- C24H12Cl6 (P-1): r2SCAN+D3(BJ) (remark: doubtful: the cell isn't fully relaxed) volume of the unit cell 1056 Å³, number of formula units Z 2
- Be4CdS5 (I-4m2): PBEsol volume of the unit cell 319.2 Å³, number of atoms in the cell 20, volume per atom 15.96 Å³
- Sc2Pd4ZnIn (R-3m): PBEsol volume of the unit cell (hexagonal axes) 389.9 Å³, number of formula units Z 3, volume per atom 16.25 Å³
- SrCaHf2O6 (Cmmm): r2SCAN+D3(BJ)-ATM volume of the unit cell 265.4 Å³, number of formula units Z 2